Computed values

When ordered Si<sub>0.25</sub>Ge<sub>0.75</sub>TeI (P1, #1) is calculated with rVV10 (remark: doubtful: it relaxed to a cell whose proportions differ from the given one's by over 8%), the G<sub>VRH</sub> is 9.68 GPa, the E<sub>VRH</sub> is 25.14 GPa, the maximum zone-centre vibrational frequency of the computational cell is 371.0 cm-1, the mixing energy relative to SiTeI and GeTeI in the C2/m structure is 2.907 meV/atom and the isotropic Poisson ratio (VRH) is 0.298.
We ran r2SCAN+rVV10 on C<sub>4</sub>H<sub>11</sub>Br<sub>2</sub>N (Pnma, #62) and found that its m<sub>e</sub>* along a is 1.3 mₑ, its electron effective mass along [010] is 3.9 mₑ and its electron effective mass m<sub>e</sub>* along the c direction is 6.0 mₑ.
When C<sub>10</sub>H<sub>6</sub>ClNO<sub>2</sub> (P2<sub>1</sub>/c, #14) is calculated with r2SCAN+rVV10, the energy above the convex hull is 398 meV/atom, the E<sub>coh</sub> per atom is 5.22 eV/atom and the ρ is 1.62 g/cc.
We ran DFT (r2SCAN) on Ti5CoSb2 (I4/mcm) and found that its shear modulus G is 57.3 GPa, its elastic modulus (E) is 148 GPa, its Poisson's ratio ν is 0.29, its ρ is 6.50 g/cc, its hydrostatic bulk modulus is 117 GPa and its universal anisotropy factor A<sub>U</sub> is 0.42.
When CaCO<sub>3</sub>-IIIb is calculated with DFT (r2SCAN), the ion-clamped dielectric constant is 2.73, the ionic dielectric constant ε<sub>ion</sub> is 5.33, the refraction index is 1.65, the linear birefringence is 0.182, the normal-incidence reflectance below the band gap is 0.060 and the electronic polarizability volume is 5.09 Å³ per formula unit. Experimentally, CaCO3 (calcite) has a refractive index of 1.658 (at 589 nm, one index of a birefringent crystal). Experimentally, CaCO3 (calcite, R-3c) has an electronic permittivity of 2.182 (along c, extrapolated from visible refractive index, refractive index dispersion) and a size of the birefringence of 0.172 (at 589 nm).
When Pd<sub>4</sub>Sc<sub>5</sub>Si<sub>6</sub> (Immm, #71) is calculated with DFT (r2SCAN), the linear thermal expansion coefficient α<sub>a</sub> at 300 K is 10.4 ×10⁻⁶ K⁻¹, the thermal expansion coefficient along the b axis at 300 K is 7.7 ×10⁻⁶ K⁻¹ and the coefficient of thermal expansion (CTE) in the c direction at 300 K is 12.7 ×10⁻⁶ K⁻¹.
We ran r2SCAN+U on V<sub>5</sub>MgO<sub>12</sub> (P1, #1) and found that its bulk modulus B<sub>0</sub> is 69 GPa.
We ran r2SCAN+rVV10 on CuBaAsS<sub>4</sub> (I-4, #82) and found that its bulk-to-shear modulus ratio is 2.55, its P-wave velocity V<sub>P</sub> is 3.71 km/s, its transverse sound velocity is 1.88 km/s, its average acoustic velocity is 2.11 km/s, its T<sub>Debye</sub> is 211 K and its minimum phonon thermal conductivity is 0.47 W/m·K.